r2SCAN+rVV10 run on Y5Si2Sb2 [Cmce] finished: C44 = 32.5 GPa, C55 = 48.5 GPa, C66 = 20.8 GPa
r2SCAN+U+rVV10 run on Mn2SiO3(OH)2·H2O [Pca21] (remark: without LO-TO splitting) finished: highest-frequency Γ mode without LO–TO splitting = 3718 cm^-1
HSE06 run on ordered Ga0.875Al0.125As [F-43m], As on the Ga site, position 4a, x/a = 0, y/b = 0, z/c = 0 (remark: further charges may be stable) finished: (+1/+2) level relative to the valence band maximum = 0.52 eV, (+1/+2) level's depth below the conduction band minimum = 0.94 eV, (0/+1) level relative to the valence band maximum = 0.92 eV, donor ionization energy (0/+1) = 0.54 eV
r2SCAN+U shifted to the HSE06 gap run on Fe2Cs8O7 [P21/c] finished: long-wavelength refractive index = 1.87, ε_inf = 3.51, index of refraction n for 589 nm light = 1.93, optical birefringence (λ → ∞) = 0.030, birefringence at a wavelength of 589 nm = 0.039, V-number = 19
r²SCAN run on Co2SrP2N [I4/mmm] finished: absorption cross section per unit volume of a small sphere in water from 400 to 700 nm = 14 μm²/μm³, absorption cross section per unit volume of a small sphere in water from 700 to 1350 nm = 12 μm²/μm³
r²SCAN run on filled skutterudite Ru4CaAs12 finished: C11 = 236 GPa, C12 = 81.7 GPa, C44 = 70.6 GPa
r²SCAN run on ScPbNaF6 [P-31c] finished: bandgap (r2SCAN, SOC not included) = 5.71 eV
r²SCAN run on Ga2InAg3Se6 [I-4], (100) surface plane finished: E_surf = 0.6 J/m²
r2SCAN shifted to the HSE06 gap run on Nd(HCO2)3 [R3m] (remark: 4f levels left out) finished: direct optical absorption onset E_onset at 1 μm⁻¹ = 6.23 eV, calculated absorption onset relative to the band gap = 0.19 eV, direct optical absorption onset E_onset at 10 μm⁻¹ = 7.06 eV, optical absorption coefficient for vertical transitions at a wavelength of 589 nm = 0.00 per μm, theoretical maximum power conversion efficiency of a 0.5 μm thick solar cell from direct absorption = 0.0 %
r2SCAN+rVV10 run on MoBiSmO5 [P4/mmm] (remark: 4f moments left out) finished: largest atom-resolved magnetic moment = 0.90 μB, μ_0M = 0.00 T, ferromagnetic stabilization energy relative to the lowest competing magnetic order = -10 meV per magnetic atom
r²SCAN run on Sn5Ni6Zr5 [I-4m2] finished: calculated energy band gap = 0.0 eV
r2SCAN+rVV10 run on Zn2PbCs2Se4 [C2/m] finished: energy above the convex hull = 18 meV/atom, crystal binding energy relative to isolated atoms = 3.13 eV atom⁻¹, ρ_calc = 5.63 g cm⁻³, heat of formation with spin-orbit effects included = -1.008 eV atom⁻¹